Calculated properties

ZrSnO4 in Cmmm by r²SCAN, harmonic -> r2SCAN phonon entropy Sph(298 K) 108.6 J/(mol K), r2SCAN wavenumber of the highest optical mode at Γ excluding the non-analytical term 765 1/cm, r2SCAN most negative phonon frequency (0 if no imaginary modes) 0 1/cm, minimum optical phonon frequency at q = 0 (r2SCAN, imaginary given as negative) 124 1/cm, r2SCAN phonon frequency averaged over all modes 367 1/cm, zero-point energy (r2SCAN) 68.2 meV/atom
Zn-substituted Ag9In4 (4 of 36 Ag sites) by DFT (r2SCAN) -> ΔV/V on formation from the elements -6.21 %, formation enthalpy -0.0523 eV/atom, reaction energy for formation from competing phases -0.000082 eV/atom
Zr2TiAl in P4/mmm by DFT (r2SCAN) -> energy above the convex hull 29 meV/atom, E_coh per atom 5.19 eV/atom, electronic DOS g(EF) 0.76 per eV per atom, unenhanced Sommerfeld coefficient γ 7.12 mJ/(mol K²), density ρ 5.43 g/cm^3
LaRhAs in P-6m2 by DFT (r2SCAN) -> energy above the convex hull 34 meV/atom, E_coh per atom 5.33 eV/atom, electronic DOS g(EF) 0.65 per eV per atom, unenhanced Sommerfeld coefficient γ 4.62 mJ/(mol K²), density ρ 7.94 g/cm^3
Sr2PtGe2 in C2/m by DFT (r2SCAN) -> energy above the convex hull 52 meV/atom, E_coh per atom 4.24 eV/atom, electronic DOS g(EF) 0.37 per eV per atom, unenhanced Sommerfeld coefficient γ 4.40 mJ/(mol K²), density ρ 6.63 g/cm^3, formation energy with SOC -0.822 eV/atom
CePt2Zn in P6_3/mmc by DFT (r2SCAN) -> energy above the convex hull 17 meV/atom, E_coh per atom 5.17 eV/atom, electronic DOS g(EF) 1.19 per eV per atom, unenhanced Sommerfeld coefficient γ 11.20 mJ/(mol K²), density ρ 12.66 g/cm^3, formation energy with SOC -0.938 eV/atom
Sr2Ca2Co3FeO12 in Pm by r²SCAN+U -> energy above the convex hull 86 meV/atom, electronic DOS g(EF) 0.09 per eV per atom, unenhanced Sommerfeld coefficient γ 4.4 mJ/(mol K²), density ρ 5.09 g/cm^3
MnFeNi2B3 in Pnma by r²SCAN, harmonic -> edge wavenumber ratio ν_high/ν_low for the first gap in the r2SCAN lattice vibration spectrum (1 in the absence of a gap) 1.2, zero-point energy (r2SCAN) 67.6 meV/atom, r2SCAN phonon entropy Sph(298 K) 126.7 J/(mol K), volumetric heat capacity at 298 K in the harmonic approximation (r2SCAN) 3.68 MJ/(m³·K)
LaFe9Si4 in I4/mcm by DFT (r2SCAN) -> energy above the convex hull 33 meV/atom, E_coh per atom 4.90 eV/atom, electronic DOS g(EF) 0.67 per eV per atom, unenhanced Sommerfeld coefficient γ 22.3 mJ/(mol K²), density ρ 6.61 g/cm^3
Ti2SiN in P63/mmc by r²SCAN, quasi-harmonic to first order, at constant pressure, with the electrons' part, if any -> r2SCAN-calculated heat capacity Cp at room temperature 81.2 J/(mol K)
Nb4Ga2CN in P-3m1 by DFT (r2SCAN) -> energy above the convex hull 58 meV/atom, E_coh per atom 6.16 eV/atom, electronic DOS g(EF) 0.33 per eV per atom, unenhanced Sommerfeld coefficient γ 6.16 mJ/(mol K²), density ρ 7.89 g/cm^3
doubly substituted Ni3In7 (Ni → Au at 1 of 6 Ni sites, In → Sn at 7 of 14 In sites) by DFT (r2SCAN) (remark: it fails the test of stability) -> ΔV/V on formation from the elements -8.44 %, formation enthalpy -0.130 eV/atom, reaction energy for formation from competing phases 0.064 eV/atom
natrolite (Na2Al2Si3O10·2H2O) by DFT (r2SCAN) -> CV at 50 K 55 J/(mol K), CV at 100 K 143 J/(mol K), CV at 200 K 267 J/(mol K), CV at 298 K 347 J/(mol K), CV at 600 K 462 J/(mol K), CV at 1000 K 513 J/(mol K) [experiment: heat capacity 359.23 J/(mol K) for Na2Al2Si3O10(H2O)2 (natrolite, 298.15 K)]
Sr2Pd2Ge in C2/c by DFT (r2SCAN) -> energy above the convex hull 45 meV/atom, E_coh per atom 3.85 eV/atom, electronic DOS g(EF) 0.59 per eV per atom, unenhanced Sommerfeld coefficient γ 6.90 mJ/(mol K²), density ρ 6.43 g/cm^3
Ca2Ag4In3 in P-3m1 by DFT (r2SCAN) -> energy above the convex hull 72 meV/atom, E_coh per atom 2.82 eV/atom, electronic DOS g(EF) 0.36 per eV per atom, unenhanced Sommerfeld coefficient γ 7.74 mJ/(mol K²), density ρ 7.16 g/cm^3
RbHf2N3 in I4/mmm by r²SCAN, harmonic, at constant volume -> molar heat capacity at constant volume at 298 K (harmonic, r²SCAN) 119.4 J/(mol K)